Calculated properties

[DFT-r2SCAN] Y2Co2Si2C [C2/m]: ρ × λ (worst axis) = 32.3 ×10⁻¹⁶ Ω m²
[DFT-r2SCAN] Y-Mg-Ag compound YMg9Ag3 [No. 12]: ρ × λ (worst axis) = 14.3 ×10⁻¹⁶ Ω m²
[DFT-r2SCAN] Lu2Ir3Si5 (lutetium iridium silicide) [No. 72]: ρ × λ (worst axis) = 34.8 ×10⁻¹⁶ Ω m²
[DFT-r2SCAN] VNi6Pt2 [C2/m]: ρ × λ (worst axis) = 13.2 ×10⁻¹⁶ Ω m², spin polarization P of the electric current = 13 %
[DFT-r2SCAN] Ti-Pd-Pt compound TiPd4Pt [No. 65]: ρ × λ (worst axis) = 14.8 ×10⁻¹⁶ Ω m²
[DFT-r2SCAN] Mg3MnTa3N8 [R-3m]: ρ × λ (worst axis) = 73.2 ×10⁻¹⁶ Ω m²
[DFT-r2SCAN] Ba-Ca-Rh-In compound BaCaRhIn2 [No. 123]: ρ × λ (worst axis) = 27.1 ×10⁻¹⁶ Ω m²
[DFT-r2SCAN] Y-Co-Cu-Ga compound Y2CoCu3Ga4 [No. 115]: ρ × λ (worst axis) = 28.5 ×10⁻¹⁶ Ω m²
[r²SCAN+rVV10] Ba3SnO (barium tin oxide) [No. 74]: ρ × λ (worst axis) = 982 ×10⁻¹⁶ Ω m²
[DFT-r2SCAN] La-Ru-Zn compound La4Ru2Zn3 [No. 12]: ρ × λ (worst axis) = 35.7 ×10⁻¹⁶ Ω m²
[DFT-r2SCAN] Y-Mg-Pd compound Y2Mg2Pd3 [No. 12]: ρ × λ (worst axis) = 17.0 ×10⁻¹⁶ Ω m²
[DFT-r2SCAN] Ti-Nb-Cu-Zn compound Ti2NbCu2Zn2 [No. 12]: ρ × λ (worst axis) = 37.4 ×10⁻¹⁶ Ω m²
[DFT-r2SCAN] Hf4CN [No. 74]: ρ × λ (worst axis) = 18.0 ×10⁻¹⁶ Ω m²
[r²SCAN+rVV10] La2SeS [No. 166]: ρ × λ (worst axis) = 30.3 ×10⁻¹⁶ Ω m²
[DFT-r2SCAN] Ti5Bi2As2 [Cmce]: ρ × λ (worst axis) = 39.9 ×10⁻¹⁶ Ω m²
[DFT-r2SCAN] Ce2Fe17C3 (cerium iron carbide) [No. 166]: ρ × λ (worst axis) = 28.6 ×10⁻¹⁶ Ω m², spin polarization P of the electric current = 54 %
[DFT-r2SCAN] Hf6ON [No. 148]: ρ × λ (worst axis) = 32.8 ×10⁻¹⁶ Ω m²
[DFT-r2SCAN] TaNb4C4 [I4/m]: ρ × λ (worst axis) = 16.9 ×10⁻¹⁶ Ω m²
[DFT-r2SCAN] NiAgZn2 [R-3m]: ρ × λ (worst axis) = 8.92 ×10⁻¹⁶ Ω m²
[DFT-r2SCAN] Y-Sn compound Y3Sn7 [No. 65]: ρ × λ (worst axis) = 32.5 ×10⁻¹⁶ Ω m²
[DFT-r2SCAN] Ca2Cu4Ga3Ge (calcium copper gallium germanide) [No. 115]: ρ × λ (worst axis) = 46.7 ×10⁻¹⁶ Ω m²
[DFT-r2SCAN] La-Au-In compound LaAu6In2 [No. 71]: ρ × λ (worst axis) = 22.5 ×10⁻¹⁶ Ω m²
[DFT-r2SCAN] Sr-Ca-Cu compound Sr2CaCu2 [No. 127]: ρ × λ (worst axis) = 30.3 ×10⁻¹⁶ Ω m²
[r²SCAN+rVV10] Sn6SbSe3S2 [No. 12]: ρ × λ (worst axis) = 44.5 ×10⁻¹⁶ Ω m²
[DFT-r2SCAN] Ba-Au-Zn compound BaAu2Zn4 [No. 62]: ρ × λ (worst axis) = 39.7 ×10⁻¹⁶ Ω m²
[DFT-r2SCAN] Sc-Ta-Ag compound Sc2TaAg [No. 123]: ρ × λ (worst axis) = 13.7 ×10⁻¹⁶ Ω m²
[DFT-r2SCAN] La3ZnSi2 [Pnma]: ρ × λ (worst axis) = 116 ×10⁻¹⁶ Ω m², spin polarization P of the electric current = 68 %
[DFT-r2SCAN] MoNi3Pt3 [P63/m]: ρ × λ (worst axis) = 18.9 ×10⁻¹⁶ Ω m²
[DFT-r2SCAN] Sc-Mg-Sn compound ScMg2Sn2 [No. 63]: ρ × λ (worst axis) = 27.7 ×10⁻¹⁶ Ω m²
[DFT-r2SCAN] Cu-Ag compound Cu3Ag [No. 194]: ρ × λ (worst axis) = 8.12 ×10⁻¹⁶ Ω m²
[DFT-r2SCAN] Pd5TlP (palladium thallium phosphide) [No. 123]: ρ × λ (worst axis) = 40.2 ×10⁻¹⁶ Ω m²
[DFT-r2SCAN] Ce-Zn-Al compound CeZn2Al2 [No. 139]: ρ × λ (worst axis) = 25.8 ×10⁻¹⁶ Ω m²